Calculated properties

When delafossite copper gallium oxide [R-3m, no. 166] is calculated with r²SCAN+U, the heat of formation is -1.6 eV per atom.
We ran r²SCAN+rVV10 on monoclinic YMg3Ni [P21/m, no. 11] and found that its heat of formation is -0.1 eV per atom.
We ran MACE-MPA-0 (machine-learned potential) on LaInOSe2 [P4/nmm] and found that its heat of formation is -1.9 eV per atom.
We ran r²SCAN+rVV10 on C2H18MgN2O12S2 [P-1] and found that its heat of formation is -1.1 eV per atom.